| formula | symmetry | case | functional | remark | result | lab value |
|---|---|---|---|---|---|---|
| Nb<sub>2</sub>C (diniobium carbide) | P-3m1 | +1.6% (10-10) biaxial strain | DFT-r2SCAN | - | cell parameter along the c axis 5.060 Å; theoretical density 7.613 g/cm^3; nearest-neighbor distance averaged over all atoms 2.186 Å; minimum first-shell coordination distance d<sub>min</sub> of Nb 2.186 Å; longest Nb–X distance (X = first-shell neighbor) 2.217 Å; out-of-plane strain normal to (10-10) -1.258 % | unstrained Nb2C (Mo2C type, P-3m1): a = 3.122, c = 4.964 Å, density = 7.85 g/cm³ (x-ray) |
| Pt<sub>4</sub>Au<sub>2</sub>InGa | P4/mmm | - | DFT-r2SCAN | doubtful | cell parameter along the c axis 29.86 Å | - |
| Ca<sub>2</sub>Cu<sub>2</sub>AsSb | P-6m2 | +1.2% (10-10) biaxial strain | DFT-r2SCAN | - | cell parameter along the c axis 8.190 Å; theoretical density 5.073 g/cm^3; nearest-neighbor distance averaged over all atoms 2.705 Å; minimum first-shell coordination distance d<sub>min</sub> of Sb 2.488 Å; longest Sb–X distance (X = first-shell neighbor) 2.496 Å; out-of-plane strain normal to (10-10) -0.602 % | - |
| La<sub>6</sub>Cu<sub>2</sub>SiGeSe<sub>14</sub> | P3 | uniaxially strained by -3.6% along [1-100] | DFT-r2SCAN | - | cell parameter along the c axis 6.273 Å; theoretical density 5.884 g/cm^3; nearest-neighbor distance averaged over all atoms 2.486 Å; minimum first-shell coordination distance d<sub>min</sub> of Ge 2.335 Å; longest Ge–X distance (X = first-shell neighbor) 2.377 Å; average transverse strain 1.146 % | - |
| SrGe<sub>3</sub>Si | I4mm | - | DFT-r2SCAN | doubtful: two programs disagree under PBEsol | cell parameter along the c axis 9.122 Å | - |
| BN (boron nitride) | P-6m2 | uniaxially strained by -3% along [1-100] | r²SCAN+rVV10 | doubtful | cell parameter along the c axis 6.499 Å | unstrained BN (α, hexagonal, P-6m2): a = 2.504, c = 6.661 Å |
| Ca3Fe2PbO9 | P-3m1 | - | DFT-r2SCAN | doubtful: two programs disagree under PBEsol | cell parameter along the c axis 7.646 Å | - |
| HfMo2S8 | P-3m1 | - | HSE06+D3 | doubtful: two programs disagree under rVV10 | cell parameter along the c axis 6.528 Å | - |
| SnO<sub>2</sub> (tin dioxide) | P-3m1 | - | r²SCAN+D3(BJ) | doubtful | cell parameter along the c axis 4.539 Å | - |
| Al<sub>2</sub>SiS | I-42d | uniaxially strained by +1% along [100] | DFT-r2SCAN | - | cell parameter along the c axis 11.22 Å; theoretical density 2.189 g/cm^3; nearest-neighbor distance averaged over all atoms 2.408 Å; minimum first-shell coordination distance d<sub>min</sub> of S 2.420 Å; longest S–X distance (X = first-shell neighbor) 2.426 Å; average transverse strain -0.344 % | - |
| scheelite-type calcium molybdate | I4<sub>1</sub>/a | +2% (110) biaxial strain | DFT-r2SCAN | - | cell parameter along the c axis 11.61 Å; theoretical density 4.168 g/cm^3; nearest-neighbor distance averaged over all atoms 1.888 Å; minimum first-shell coordination distance d<sub>min</sub> of Mo 1.774 Å; longest Mo–X distance (X = first-shell neighbor) 1.782 Å; out-of-plane strain normal to (110) -1.434 % | unstrained CaMoO4 (H0_4, I41/a): a = 5.24, c = 11.46 Å; unstrained CaMoO4 (tetragonal 4/m, I41/a): density = 4255 kg/m³ (single crystal) |
| ScAl<sub>4</sub>N<sub>5</sub> | I-4m2 | uniaxially strained by -1.5% along [100] | DFT-r2SCAN | - | cell parameter along the c axis 22.66 Å; theoretical density 3.341 g/cm^3; nearest-neighbor distance averaged over all atoms 1.913 Å; minimum first-shell coordination distance d<sub>min</sub> of Sc 2.063 Å; longest Sc–X distance (X = first-shell neighbor) 2.066 Å; average transverse strain 0.362 % | - |
| Ag<sub>2</sub>CdGeS<sub>4</sub> | I-42m | uniaxially strained by +2% along [100] | DFT-HSE06 | - | cell parameter along the c axis 11.70 Å; theoretical density 4.705 g/cm^3; nearest-neighbor distance averaged over all atoms 2.359 Å; minimum first-shell coordination distance d<sub>min</sub> of S 2.235 Å; longest S–X distance (X = first-shell neighbor) 2.577 Å; average transverse strain -0.821 % | unstrained Ag2CdGeS4 (orthorhombic): density = 4.8334 g/cm³ (calculated from X-ray cell) |
| D1a WNi<sub>4</sub> | - | +3% (110) biaxial strain | DFT-r2SCAN | - | cell parameter along the c axis 3.623 Å; theoretical density 11.89 g/cm^3; nearest-neighbor distance averaged over all atoms 2.503 Å; minimum first-shell coordination distance d<sub>min</sub> of W 2.507 Å; longest W–X distance (X = first-shell neighbor) 2.592 Å; out-of-plane strain normal to (110) -3.120 % | unstrained WNi4 (tetragonal b.c., ordered, I4/m): a = 5.73, c = 3.553 Å (X-ray diffraction) |
| beta-gallium selenide | P6<sub>3</sub>/mmc | +1% (10-10) biaxial strain | HSE06+D3 | - | cell parameter along the c axis 16.57 Å; theoretical density 4.836 g/cm^3; nearest-neighbor distance averaged over all atoms 2.455 Å; minimum first-shell coordination distance d<sub>min</sub> of Ga 2.452 Å; longest Ga–X distance (X = first-shell neighbor) 2.465 Å | unstrained GaSe (hexagonal, P63/mmc): density = 5.03 g/cm³; unstrained GaSe (β, P63/mmc): a = 3.759, c = 16.04 Å |